Simulation summary

Compound; Space group; System; Functional; Result
MgNi2O3; Immm; (101) surface, ending in NiO over MgO; r2SCAN+U; "empty surface state depth below E_C 0.85 eV; tensile surface stress τ averaged over in-plane directions 1.9 N/m"
rhombohedral AgTaO3; R-3c, rhombohedral; native Ta interstitial; r2SCAN with HSE06 band edges; "unpaired-spin count for q = +5 0.00; unpaired-spin count for q = +4 1; unpaired-spin count for q = +1 0.00"
cubic TaRu2Fe; Fm-3m, cubic; -; PBEsol+DMFT; "maximum long-time d-shell magnetic moment in the paramagnetic phase 2.803 μ_B; largest instantaneous d-shell moment m_inst 2.974 μ_B"
tetragonal SrAg6P2; P4/mmm, tetragonal; -; r2SCAN; mean imaginary dielectric constant ε₂ due to interband transitions at wavelengths of 800 to 2500 nm 31
tetragonal MnTa2O6; P4_2/mnm, tetragonal; -; HSE06; maximum absolute local magnetic moment on Mn (atomic-sphere integration) 4.22 μ_B
C15H13NO3; P-1; -; r2SCAN+rVV10; "energy above the ground-state hull 291 meV atom⁻¹; cohesive energy 5.08 eV/atom; ρ 1.47 g/cc"
Rh2CuSn4; R-3m; -; r2SCAN; "ε_2^inter(3 eV) 13; ε_2^inter(5 eV) 9.1"
KPuSnF6; P3; -; r2SCAN; magnetic moment 0.00 Bohr magnetons per atom